First-principles data

[r2SCAN+rVV10] Cu2GeTeSe2 (11-1) surface [No. 9]: surface energy = 0.5 J/m²
[DFT (r2SCAN)] olivine-type Al2BeO4 (210) surface: surface energy = 2.2 J/m²
[DFT (r2SCAN)] Ni3Nb3C (100) surface [No. 227]: surface energy = 2.7 J/m²
[r2SCAN+rVV10] ordered Ga0.75Al0.25Sb (100) surface [No. 215], a half-occupied layer of Ga termination above 2 Sb: surface energy = 0.9 J/m²